First-principles data

Q: What does r²SCAN+U give for the (01-12) Ba3Mn2O8 surface (space group R-3m) (O-terminated, with Ba beneath)?
A: The surface energy is 0.70 J/m2.

Task: estimate the r2SCAN result for the (110) Sc5RhAu4 surface (space group P4/mmm) (7.0-Å-thick slab).
Answer: surface energy 1.24 J/m2

Q: What does r2SCAN give for the (010) Sr4La5C18 surface (space group C2/m)?
A: The surface energy is 0.54 J/m2.

Task: estimate the r²SCAN+rVV10 result for the (01-18) surface of SrLa3Te4 (space group R-3m).
Answer: surface energy 0.54 J/m2

Q: What does r2SCAN give for the (101) surface of Ca2NiN2 (space group I4/mmm) (ending in Ca over N)?
A: The surface energy is 1.34 J/m2.

Q: What does r²SCAN+U give for the (100) surface of ZnNiMnF6 (space group P42nm)?
A: The surface energy is 0.70 J/m2.

Q: What does r2SCAN give for the (010) MgBe2Te3 surface (space group Cmc21)?
A: The surface energy is 0.35 J/m2.

Task: estimate the r2SCAN result for the (100) AuTlS2 surface (space group P4/mbm) (7.4-Å-thick slab).
Answer: surface energy 0.17 J/m2

Q: What does r2SCAN give for the (10-1) MnFe6Co2 surface (space group C2/m)?
A: The surface energy is 2.56 J/m2.

Task: estimate the r2SCAN result for the (103) ordered BeTe0.5Se0.5 surface (space group I-42d).
Answer: surface energy 0.65 J/m2

Q: What does HSE06 give for the (110) Mg3Y2 surface (space group P4/mmm) (10.5-Å-thick slab) (remark: doubtful: it includes the strain energy of another functional's geometry)?
A: The surface energy is 0.94 J/m2.

Task: estimate the r2SCAN result for the (10-10) surface of ScW2C3 (space group P63/mmc).
Answer: surface energy 2.77 J/m2

Task: estimate the r²SCAN+rVV10 result for the (010) Na2PdSe2 surface (space group Cmc21).
Answer: surface energy 0.62 J/m2

Q: What does r2SCAN give for the (001) Sr2AlO3F surface (space group P4/nmm)?
A: The surface energy is 0.46 J/m2.

Task: estimate the r2SCAN result for the (010) CuSi2P3 surface (space group Cc).
Answer: surface energy 0.92 J/m2

Q: What does r2SCAN give for the (001) ScPd5S surface (space group P4/mmm) (terminated by half a plane of S, with 2 Pd beneath)?
A: The surface energy is 0.58 J/m2.

Q: What does r2SCAN give for the (100) Ca3SbN surface (space group Pm-3m) (remark: may be polar)?
A: The surface energy is 1.04 J/m2.

Task: estimate the r²SCAN+U result for the (21-1) surface of monoclinic WO2 (space group P21/c).
Answer: surface energy 1.57 J/m2

Task: estimate the r2SCAN result for the (100) surface of TiSbTe (space group P4/nmm).
Answer: surface energy 0.29 J/m2

Q: What does r2SCAN give for the (112) chalcopyrite MgSiSb2 surface (remark: may be polar)?
A: The surface energy is 0.63 J/m2.

Q: What does r²SCAN+rVV10 give for the (211) surface of HfTe (space group I41md)?
A: The surface energy is 1.26 J/m2.

Task: estimate the r2SCAN result for the (001) surface of Mg2CoGaGe2 (space group P-4m2) (no spin).
Answer: surface energy 0.74 J/m2

Q: What does r2SCAN give for the (100) surface of Sr3BCNCl2 (space group Pnma) (ending in Cl over Cl)?
A: The surface energy is 0.38 J/m2.

Task: estimate the PBEsol result for the (11-20) LiBa2AgP2 surface (space group P-6m2) (8.9-Å-thick slab).
Answer: surface energy 0.79 J/m2